Computed values

Within HSE06 with spin-orbit coupling, orthorhombic inverse perovskite Ca<sub>3</sub>GeO [Pnma, No. 62] is found to have a linear spin-splitting coefficient at the conduction band minimum (HSE06) of 0.00 eV Å, a relative weight of the Rashba component in the HSE06 conduction-band-edge spin texture of 0.00 %, a valley splitting Δ<sub>v</sub> of the valence band edge at the HSE06 level of 0.000 meV and an offset of the smallest direct gap above the band gap from the HSE06 hybrid functional with spin-orbit interaction of 0.00 eV.